First-principles data

Within r2SCAN+rVV10, TiNF (space group Pmmn) is found to have a b-axis hole mass mh,b of 0.19 m₀ and an effective mass of holes in the a direction of 0.35 m₀.
Gd2W4O15 (space group P-1) was studied in r2SCAN meta-GGA, where its hole effective mass along a direction 2° from [1−10] equals 6.1 m₀, its hole effective mass along a direction 13° from [110] equals 27 m₀ and its effective mass of holes at 13° to the ab-plane normal equals 41 m₀.
Ba2TbNbO6 (space group I4/m) was studied in r2SCAN meta-GGA, where its in-plane (ab) hole effective mass equals 3.1 m₀ and its effective hole mass along the crystallographic c axis equals 2.5 m₀.
SrCa2Se3 (space group P-3m1) was studied in r2SCAN+rVV10, where its in-plane (ab) hole effective mass equals 0.79 m₀ and its effective hole mass along the crystallographic c axis equals 0.76 m₀.
Within r2SCAN+rVV10, C4H8ErNO8 (space group P2_1) is found to have a b-axis hole mass mh,b of 4.8 m₀ and an effective hole mass along the crystallographic c axis of 11 m₀.
Within r2SCAN meta-GGA, Cu2Nb8O21 (space group C2/m) is found to have a hole effective mass mh* at 4° from [100] of 4.4 m₀, a b-axis hole mass mh,b of 9.8 m₀ and an effective mass of holes at 4° to the ab-plane normal of 21 m₀.
Gd3U2O10 (space group Cm) was studied in r2SCAN+U, where its b-axis hole mass mh,b equals 7.6 m₀.
Within r2SCAN meta-GGA, K3SiF7 (space group P4/mbm) is found to have an in-plane (ab) hole effective mass of 6.7 m₀ and an effective hole mass along the crystallographic c axis of 12 m₀.
Ca2MnSbO6 (space group P21/m) was studied in r2SCAN+U, where its effective hole mass along the crystallographic c axis equals 1.6 m₀, its b-axis hole mass mh,b equals 6.1 m₀ and its hole effective mass perpendicular to the bc plane equals 37 m₀.
LiBa2CuAs2 (space group P-6m2) was studied in r2SCAN+rVV10, where its in-plane (ab) hole effective mass equals 0.24 m₀ and its effective hole mass along the crystallographic c axis equals 1.3 m₀.
BaSrH2F6 (space group C2/c) was studied in r2SCAN meta-GGA, where its effective mass of holes at 4° to the ab-plane normal equals 7.2 m₀, its b-axis hole mass mh,b equals 15 m₀ and its hole effective mass mh* at 4° from [100] equals 22 m₀.
YAgSn2S4 (space group P2/m) was studied in r2SCAN meta-GGA, where its hole effective mass mh* normal to the (001) plane equals 0.31 m₀, its b-axis hole mass mh,b equals 0.39 m₀ and its effective mass of holes in the a direction equals 0.59 m₀.
K2Ag2US4 (space group C2/m) was studied in r2SCAN meta-GGA, where its b-axis hole mass mh,b equals 0.91 m₀, its effective mass of holes at 22° to the ab-plane normal equals 9.6 m₀ and its effective mass of holes in the [10−1] direction equals 32 m₀.